Calculated properties

At the DFT-r2SCAN level, BaPd$_{2}$PtGa$_{4}$ in R$\bar{3}$m, No. 166 shows a L* (CIELAB colour) of 80, an a* (CIELAB colour) of -1, a CIELAB b* of 23 and a C* value in CIELAB color space of 23.
At the DFT-r2SCAN level, SrNiRhAs$_{2}$ in I$\bar{4}$m2, No. 119 shows a L* (CIELAB colour) of 70, an a* (CIELAB colour) of 4, a CIELAB b* of 5 and a C* value in CIELAB color space of 7.
At the DFT-r2SCAN level, LaNiZn in C2/m, No. 12 shows a L* (CIELAB colour) of 79, an a* (CIELAB colour) of 2, a CIELAB b* of -1 and a C* value in CIELAB color space of 2.
At the DFT-r2SCAN level, VW$_{2}$Mo$_{2}$ in R$\bar{3}$m, No. 166 shows a L* (CIELAB colour) of 80, an a* (CIELAB colour) of 2, a CIELAB b* of 1 and a C* value in CIELAB color space of 2.
At the DFT-r2SCAN level, SrNi4As2 in R-3m shows a L* (CIELAB colour) of 75, an a* (CIELAB colour) of 6, a CIELAB b* of 5 and a C* value in CIELAB color space of 7.
At the DFT-r2SCAN level, C15 YbPt$_{2}$ shows a L* (CIELAB colour) of 77, an a* (CIELAB colour) of 1, a CIELAB b* of 3 and a C* value in CIELAB color space of 3.
According to DFT-r2SCAN, Sc$_{2}$Rh$_{5}$Ir in Pbam, No. 55 has a L* (CIELAB colour) of 88, an a* (CIELAB colour) of -3, a CIELAB b* of 16 and a C* value in CIELAB color space of 16.
At the DFT-r2SCAN level, Y$_{4}$GaGe$_{3}$ in Pmm2, No. 25 shows a L* (CIELAB colour) of 71, an a* (CIELAB colour) of -2, a CIELAB b* of -2 and a C* value in CIELAB color space of 3.
According to DFT-r2SCAN, CaTaNbIr2 in I-4m2 has a L* (CIELAB colour) of 71, an a* (CIELAB colour) of 2, a CIELAB b* of -1 and a C* value in CIELAB color space of 2.
At the DFT-r2SCAN level, DyHg$_{3}$ in P6$_{3}$/mmc, No. 194 shows a L* (CIELAB colour) of 85 and a CIELAB b* of 5.
At the DFT-r2SCAN level, Ba$_{4}$Zn$_{3}$Ge$_{5}$ in P$\bar{6}$m2, No. 187 shows a L* (CIELAB colour) of 69, an a* (CIELAB colour) of 5, a CIELAB b* of -1 and a C* value in CIELAB color space of 5.
According to DFT-r2SCAN, Y$_{2}$Al$_{2}$Sn in P4/mbm, No. 127 has a L* (CIELAB colour) of 79, an a* (CIELAB colour) of 0.00, a CIELAB b* of 3 and a C* value in CIELAB color space of 3.